Calculated properties

We ran GGA-PBEsol on Cd2Sn4Se5Te in #156 and found that its volume of the conventional unit cell is 309.4 Å³ and its number of formula units Z is 1.

When MgHg4S5 in I-4m2 is calculated with PET-MAD-S 1.6 (machine-learned potential), the cell volume is 508.2 Å³ and the number of formula units Z is 2.

We ran rev-vdW-DF2 on Ga6SnO10F2 in #8 and found that its volume of the unit cell is 434.3 Å³ and its number of atoms in the cell is 38.

When Y5Ni2Zn in #140 is calculated with r²SCAN, the cell volume (Z = 4) is 759.0 Å³.

We ran TM on Li3Te in #221 and found that its unit cell volume (4 atoms) is 69.87 Å³ and its volume per atom is 17.47 Å³.

When Ti4ZnGeC2 in #187 is calculated with GGA-PBEsol, the conventional cell volume is 105.8 Å³ and the number of atoms in the cell is 8.

When AsBrCl4 in #215 is calculated with r2SCAN+D4, the conventional cell volume is 204.7 Å³ and the number of formula units Z is 1.

We ran MACE-MPA-0 (machine-learned potential) on ScAlN2 in #166 and found that its cell volume (hexagonal axes) is 240.7 Å³ and its number of formula units Z is 6.

When LaFI2 in #160 is calculated with SevenNet-0+D3(BJ) (machine-learned potential), the unit-cell volume (hexagonal axes) is 368.7 Å³ and the number of formula units Z is 3.

We ran MACE-MPA-0+D3(BJ) (machine-learned potential) on In2Si4O11 in #2 and found that its conventional cell volume (Z = 1) is 254.0 Å³ and its volume per atom is 14.94 Å³.

When YAuGe in Cmc21 is calculated with r²SCAN, the unit cell volume (12 atoms) is 251.1 Å³.

We ran r2SCAN+rVV10 on Cs2Sn2O3 in #4 and found that its unit cell volume (14 atoms) is 351.3 Å³.